Calculated properties

Within r²SCAN+rVV10, C11H12O7S [P21/m] is found to have a unit cell volume (62 atoms) of 589.0 Å³.
titanium palladium antimonide (TiPdSb) [F-43m] was studied in r2SCAN meta-GGA, where its unit cell volume equals 241.3 Å³ and its number of formula units Z equals 4.
zirconium ruthenium arsenide (Zr4Ru7As6) [Im-3m] was studied in r2SCAN meta-GGA, where its volume of the conventional unit cell (Z = 2) equals 538.2 Å³.
Within DFT (PBEsol), barium tin titanium oxide (BaSnTi2O6) [Pmm2] is found to have a unit cell volume of 126.0 Å³, a number of atoms in the cell of 10 and a volume per atom of 12.60 Å³.
RbCsGeI6 [F-43m] was studied in PET-OMat-S (machine-learned potential), where its conventional cell volume (Z = 4) equals 1608 Å³.
copper zinc oxide (CuZnO2) [P3m1] was studied in PET-OMat-S (machine-learned potential), where its unit cell volume equals 48.25 Å³ and its number of formula units Z equals 1.
niobium nitride (Nb5N6) [P63/mcm] was studied in r2SCAN meta-GGA, where its conventional cell volume (Z = 2) equals 244.6 Å³.
lanthanum nickel oxide (LaNiO2) [P4/mmm] was studied in DFT-LDA, where its unit cell volume equals 49.63 Å³, its number of formula units Z equals 1 and its volume per atom equals 12.41 Å³.